r2SCAN+U run on (110) Sc3WO7 surface (C2221), top layer half a layer of O, then 2 O and 2 Sc, from the bulk band edges finished: E_vac − E_CBM = 3.61 eV